Computed values

iron diindium tetraselenide in I4̄, #82 was studied in r2SCAN+rVV10, where its splitting between the top valence band and the next same-spin band equals 0.87 eV. Ag₂In₂S₆Sn in C2/m, #12 was studied in r2SCAN, where its slope of Eg versus pressure equals -341 meV/GPa, its calculated volume deformation potential of the band gap aV equals 8.44 eV and its bulk modulus (K) equals 24.7 GPa. ordered LiSn₀.₅Ge₀.₅S₂ in I4̄2m, #121 was studied in G0W0@r2SCAN, with spin-orbit coupling where it matters, averaged at 300 K, over all directions, where its ⟨mh*⟩ (G₀W₀) equals 0.748 m0. Within r2SCAN with HSE06 band edges, S on the N site in w-boron nitride in P6₃mc, #186 (at the chemical potential limit most favorable to the defect) is found to have a formation energy for EF in the middle of the band gap of 4.99 eV. Within r2SCAN, NaCr2AmO8 in I-4m2 is found to have a magnetization M of 0.50 μ_B/atom. Within r2SCAN, CaNiSn in C2/m, #12 is found to have a hyperbolic bandwidth of 0.00 eV and a mean ε2 over 800–2500 nm (interband only, no Drude term) of 29. FeMn₃Zr₂ in C2, #5 was studied in r2SCAN, where its Fermi-level DOS projected onto Zr 4d orbitals (per eV per Zr atom) equals 0.93, its Fermi-level DOS projected onto Mn 3d orbitals (per eV per Mn atom) equals 0.69 and its Fermi-level DOS projected onto Fe 3d orbitals (per eV per Fe atom) equals 0.90. N on the O site in rubidium dihydrogen phosphite in P2₁/c, #14 (4e (0.33, 0.13, 0.76), μi from equilibrium with the host's decomposition phases) was studied in r2SCAN with HSE06 band edges, where its formation energy (charge +3, Fermi level at VBM) equals -2.51 eV, its formation energy (charge +2, Fermi level at VBM) equals -1.55 eV, its formation energy (charge +1, Fermi level at VBM) equals -1.22 eV, its formation energy (charge 0, Fermi level at VBM) equals 1.91 eV and its formation energy (charge -1, Fermi level at VBM) equals 5.82 eV. Within r2SCAN+U, Cs₂Cu₂IrO₆ in R3̄m, #166 is found to have a volume-normalised absorption cross-section of a small spherical particle in water over 400–700 nm of 34 μm²/μm³ and a volume-normalised absorption cross-section of a small spherical particle in water over 700–1350 nm of 17 μm²/μm³. NiPd₅ in R32, #155 was studied in r2SCAN, where its nickel site moment equals 1.21 μ_B. Within HSE06, CuLuS₂ in P6₃/mmc, #194 is found to have a calculated smallest direct band-gap energy Eg,dir of 3.58 eV. The (101̄1) facet of NdRe₂ in P6₃/mmc, #194 (a half-occupied layer of Re termination above NdRe) was studied in r2SCAN, where its E_surf equals 1.92 J/m^2. Within MACE-MPA-0 (machine-learned potential), ordered InAlSb₀.₅P₂.₅ in I4̄m2, #119 (remark: without LO-TO splitting) is found to have a top zone-centre optical mode of 400 cm-1. P2Te in C2/m was studied in r2SCAN+rVV10, where its elastic constant C11 equals 48.3 GPa, its elastic constant C12 equals 6.9 GPa, its elastic constant C13 equals 11.7 GPa, its elastic constant C22 equals 172 GPa, its elastic constant C23 equals 20.5 GPa and its elastic constant C33 equals 33.9 GPa. A neutral O vacancy (next to 3 Si) in CdGa2SiO6 in P-3m1 (40-atom cell, from the pure elements) was studied in SevenNet-0 (machine-learned potential), where its formation enthalpy equals 4.25 eV. The (110) facet of InSe₄Sn₃ in P4/mmm, #123 (5.9 Å thick film) was studied in PET-OMat-S (machine-learned potential), where its E_surf equals 0.08 J/m^2.